Compound & Symmetry & Case & Theory & Remark & Result \\
\hline
C$_{3}$IN & P2$_{1}$/m & - & rVV10 & - & lowest optical phonon at the zone centre (negative if imaginary) 33.56 cm⁻¹ \\
X1-lutetium monosilicate & - & native O interstitial & DD-RSH-CAM & further charges may be stable & transition level above valence band (0/-2) 3.81 eV; transition level below conduction band (0/-2) 4.19 eV \\
a-(Sn$_{0.71}$Hf$_{0.29}$)O$_{2}$ & - & - & r2SCAN+rVV10 & a learned potential made the glass & harmonic heat capacity (100 K) 0.140 J/(g K); harmonic heat capacity (150 K) 0.209 J/(g K); harmonic heat capacity (200 K) 0.264 J/(g K); harmonic heat capacity (250 K) 0.305 J/(g K); harmonic heat capacity (300 K) 0.335 J/(g K); harmonic heat capacity (400 K) 0.374 J/(g K) \\
FePd$_{3}$Cu & Cmcm & - & vdW-DF-C09 & - & magnetic moment 0.79 μB/atom \\
ordered Cd$_{0.5}$Zn$_{0.5}$CuO$_{2}$ & P-42m & - & GGA-PBEsol & - & magnetic moment 0.24 μB/atom \\
CrNi$_{2}$Ir & Pnma & - & r²SCAN & - & magnetic moment 0.27 μB/atom \\
CuAu-ordered In$_{0.5}$Ga$_{0.5}$P & P-4m2 & electron transport & HSE06 with spin–orbit coupling & - & Seebeck coefficient at 900 K (doping 1e+18 per cm³) -468 μV/K; Seebeck coefficient at 900 K (doping 1e+19 per cm³) -290 μV/K; Seebeck coefficient at 900 K (doping 1e+20 per cm³) -173 μV/K \\
Ba$_{2}$Pt$_{2}$Zn & Immm & - & r²SCAN & - & interband ε2 (3 eV) 8.1; interband ε2 (5 eV) 5.8 \\